DFT results

Compound; Space group; Method; Remark; Formation energy per atom [eV per atom]
KAgAlF6; C2; SevenNet-l3i5 (machine-learned potential); doubtful; -2.66